Simulation summary

BaHgSn2Br8 (P-1) was studied in r2SCAN+rVV10, where its electrons per atom (filled shells, Ba 5p) equals 6.0, its band centre from the valence band top (filled shells, Ba 5p) equals -12.27 eV, its electrons per atom (filled shells, Hg 5d) equals 9.9, its band centre from the valence band top (filled shells, Hg 5d) equals -6.37 eV, its electrons per atom (filled shells, Sn 5s) equals 1.9 and its band centre from the valence band top (filled shells, Sn 5s) equals -4.75 eV.
A neutral N vacancy (site 2 of 3) in Hf5MoN6 (P-6m2) (48-atom cell) was studied in HSE06, where its density of states within about 0.4 eV of the Fermi level equals 0.307 states/eV per atom.
ZrIr2Zn (P4/mmm) was studied in r2SCAN, where its plasma frequency equals 3.55 eV, its rms Fermi velocity equals 4.24 ×10⁵ m/s, its resistivity times mean free path equals 18.9 ×10⁻¹⁶ Ω m², its lowest plasma frequency equals 1.02 eV, its highest plasma frequency equals 4.29 eV and its resistivity times mean free path along best axis equals 13.2 ×10⁻¹⁶ Ω m².
KIrS2 (R-3m) was studied in r2SCAN, where its formation energy equals -0.55 eV per atom.